Computed values

A15 Mo₃Ge, substitutional Sb on the Mo site, 1 in 24 | r²SCAN | substitution energy: 3.2 eV
NaAu3HfTe4 (P-43m) | SevenNet-0 (machine-learned potential) | energy of formation: -0.5 eV/atom
Mg2Cd3S5 (R-3m), -1% biaxial strain in the (10-10) plane | HSE06 | computed smallest direct gap: 2.407 eV
CoGaGe (P4/nmm), (100) surface, 11.8 Å film | r²SCAN | surface energy: 1.4 J/m2